Simulation summary

compound & symmetry & case & theory & remark & result \\
\hline
orthorhombic Rb2PtS2(011)/tetragonal Cu2HgSiTe4(103) interface & - & - & r2SCAN+rVV10 & - & interface separation energy 0.529 J m-2; d_min (film–substrate) 2.20 Å; interface dipole -1.71 eV \\
Ti3Ni12Sn & P4/mmm & - & r²SCAN & - & unscreened plasma frequency 2.09 eV; Fermi-surface rms average of vF 4.24 ×10⁵ m/s; resistivity–mean free path product (ρλ) 50.2 ×10⁻¹⁶ Ω m²; minimum unscreened plasma frequency 1.59 eV; maximum Drude plasma frequency 2.30 eV; resistivity–mean free path product along the best axis 39.2 ×10⁻¹⁶ Ω m² \\
Mg6ZnFeO8 & P4/mmm & - & r2SCAN+U & - & electric field gradient (EFG) Vzz at zinc nuclei -0.199 ×10²¹ V/m²; EFG asymmetry parameter η at the Zn site 0.64; Zn quadrupolar coupling magnitude 0.588 MHz; highest zero-field quadrupole resonance frequency of the Zn nuclei 0.165 MHz; electric field gradient (EFG) Vzz at iron nuclei 19.9 ×10²¹ V/m²; EFG asymmetry parameter η at the Fe site 0.10 \\
TaVSn2Sb2 & F222 & - & r²SCAN & - & crystal density 9.26 g/cm^3; energy relative to competing phases 92 meV/atom; cohesion energy 4.07 eV per atom; electronic DOS g(EF) 0.38 per eV per atom \\
KMgBO3 & P2_13 & T/K = 600 & r²SCAN & - & wavenumber below which vibrational modes carry 50% of the heat current 60 cm-1; wavenumber below which vibrational modes carry 90% of the heat current 168 cm-1 \\
Cs6Ho21S34Cl & C2/m & - & r2SCAN+rVV10 shifted to the HSE06 gap & - & long-wavelength index of refraction 2.26; high-frequency dielectric constant ε∞ 5.13; index of refraction n for 589 nm light 2.39; birefringence in the long-wavelength limit 0.009; Δn(589 nm) 0.012; Abbe no. 13 \\
BaV(PO4)2 & C2/m & - & r2SCAN+U & - & first-neighbor distance r(P–O) 1.51 Å; first-neighbor distance r(V–O) 1.83 Å; first-neighbor distance r(Ba–O) 2.78 Å \\
RbK2IrO2 & Pnnm & - & r²SCAN & - & conduction-band effective mass 24.00 mₑ \\
BN & F-43m & Si on B's site & PBE0 & - & metastable ε(1+/0) − Ev 6.21 eV; metastable ε(0/1-) − Ev 6.01 eV \\
RbTmO2 & R-3m & point defect Va_Rb & r2SCAN with HSE06 band edges & further charges may be stable; 4f levels left out & ε(0/1-) − Ev 0.87 eV; Ec − ε(0/1-) 4.29 eV \\
Bi3InSn2Se8 & C2/m & - & r2SCAN+rVV10 and r2SCAN & - & vibrational frequency with the highest IR intensity 83 cm-1; integrated intensity of the strongest infrared absorption band 2009 km/mol; IR intensity summed over all modes 6851 km/mol; ωLO,max 198 cm-1 \\
beta-PrZnPO & R-3m & electrons & HSE & - & maximum power factor per unit relaxation time (PF/τ) at 300 K 26 ×10¹⁰ W/(m K² s); maximum power factor per unit relaxation time (PF/τ) at 600 K 59 ×10¹⁰ W/(m K² s); maximum power factor per unit relaxation time (PF/τ) at 900 K 83 ×10¹⁰ W/(m K² s) \\